{"compound": "AlAs5Ga4", "space_group": "R3m, No. 160", "method": "MACE-MPA-0 (machine-learned potential)", "volume of the conventional unit cell (hexagonal axes) [Å³]": 707.3, "number of formula units Z": 3}
{"compound": "Mo2NiRu", "space_group": "Cmmm, No. 65", "method": "HSE06", "unit cell volume [Å³]": 108.8, "number of atoms in the cell": 8}
{"compound": "α-germanium nitride", "method": "LDA", "unit-cell volume (28 atoms) [Å³]": 345.4, "volume per atom [Å³]": 12.34}
{"compound": "Nb8InHgAl2C4", "space_group": "Imm2", "method": "PET-OMat-S (machine-learned potential)", "conventional cell volume (Z = 2) [Å³]": 494.4}
{"compound": "LaY", "space_group": "P-6m2, No. 187", "method": "LDA", "conventional cell volume (2 atoms) [Å³]": 62.56}
{"compound": "Cu", "space_group": "Fm-3m", "method": "LDA", "unit cell volume (4 atoms) [Å³]": 43.45}
{"compound": "AlGePSr2", "space_group": "P21/m, No. 11", "method": "HSE06", "cell volume [Å³]": 287.2, "number of formula units Z": 2}
{"compound": "GeMgSe3", "space_group": "R-3, No. 148", "method": "PBEsol", "unit cell volume (hexagonal axes, 30 atoms) [Å³]": 666.9, "volume per atom [Å³]": 22.23}
{"compound": "Y2CuAl", "space_group": "P4/mmm", "method": "LDA", "conventional cell volume [Å³]": 82.77, "number of atoms in the cell": 4}
{"compound": "Y2ThSiON4", "space_group": "I4/mcm", "method": "HSEsol", "volume of the conventional unit cell (36 atoms) [Å³]": 433.1, "volume per atom [Å³]": 12.03}
{"compound": "Ba2CaSe6W", "space_group": "I4/m, No. 87", "method": "PET-MAD-S 1.6 (machine-learned potential)", "unit cell volume (Z = 2) [Å³]": 570.8}
{"compound": "O4PbSn3", "space_group": "I4mm, No. 107", "method": "LDA", "cell volume V [Å³]": 271.7, "number of formula units Z": 2}
{"compound": "CrF6HgTl", "space_group": "P312, No. 149", "method": "r²SCAN+U", "unit cell volume (Z = 1) [Å³]": 161.7}
{"compound": "AlS3Te", "space_group": "P21/c, No. 14", "method": "r²SCAN+rVV10", "cell volume [Å³]": 500.4, "number of atoms in the cell": 20}
{"compound": "HgI6W", "space_group": "P-1, No. 2", "method": "HSE06+D3", "unit cell volume (Z = 2) [Å³]": 547.0}
{"compound": "IrLu6O12", "space_group": "R-3, No. 148", "method": "r²SCAN+D3(BJ)", "cell volume V (hexagonal axes) [Å³]": 719.1, "number of formula units Z": 3, "volume per atom [Å³]": 12.62}